Simulation summary

At the mBEEF level, C$_2$HfNb$_2$ (C2/m) shows a volume of the unit cell (Z = 2) of 136.1 Å³ and a volume per atom of 13.61 Å³.
According to r2SCAN, Au$_2$SnSr$_2$ (C2/c) has a cell volume (Z = 4) of 543.8 Å³.
At the r2SCAN level, YAg2In (Fm-3m) shows a unit-cell volume of 336.0 Å³ and a number of atoms in the cell of 16.
According to r2SCAN, Ba$_6$Hf$_5$O$_{18}$Pt (R$\bar{3}$m) has a unit cell volume (hexagonal axes, 90 atoms) of 1343 Å³.
According to PBEsol, Fe6CoPdNi2 (P4mm) has a unit cell volume of 114.2 Å³, a number of formula units Z of 1 and a volume per atom of 11.42 Å³.
According to r2SCAN, Mo$_3$NbV$_8$ (P3m1) has a volume of the conventional unit cell (Z = 1) of 172.7 Å³.
According to r2SCAN, As$_2$CsO$_8$Ta (C2/m) has a conventional cell volume (Z = 2) of 430.6 Å³ and a volume per atom of 17.94 Å³.
At the r2SCAN level, CoNi$_8$ (I4/mmm) shows a volume of the unit cell (Z = 2) of 189.4 Å³.
At the r2SCAN level, CaIr$_2$Zr$_2$ (I4/mmm) shows a unit cell volume of 199.4 Å³ and a number of atoms in the cell of 10.
According to LDA, GeO$_4$Sn (F$\bar{4}$3m) has a cell volume of 561.4 Å³, a number of atoms in the cell of 24 and a volume per atom of 23.39 Å³.
At the SCAN+rVV10 level, In4BSb5 (R3m) shows a cell volume (hexagonal axes, Z = 3) of 933.8 Å³.
At the HSE06+D3 level, C$_4$H$_5$N$_3$O$_2$ (P1) shows a volume of the conventional unit cell of 133.9 Å³ and a number of atoms in the cell of 14.
According to r2SCAN, C$_2$N$_2$TaTi$_3$ (R$\bar{3}$m) has a unit-cell volume (hexagonal axes, Z = 3) of 242.9 Å³.
At the r²SCAN+SOC level, AlMo$_2$Ti$_3$ (P4/mmm) shows a unit cell volume of 95.97 Å³ and a number of atoms in the cell of 6.
According to HSE12, AgCuZn$_2$ (Imma) has a conventional cell volume (Z = 4) of 235.7 Å³ and a volume per atom of 14.73 Å³.
According to LDA, KLiS (P6$_3$/mmc) has a cell volume of 126.2 Å³ and a number of formula units Z of 2.